## Sn2GeSi in C222, #21
GGA-PBEsol results
unit cell volume: 174.7 Å³
number of formula units Z: 2

## Li2SO4·H2O in P21
r²SCAN results
unit cell volume (20 atoms): 205.2 Å³

## WO2 in P6_3/mmc, #194
r2SCAN+U results
volume of the conventional unit cell: 72.06 Å³
number of atoms in the cell: 6

## SrZrPd2 in P4/mmm, #123
rMS-RPBEl results
unit cell volume (Z = 1): 89.81 Å³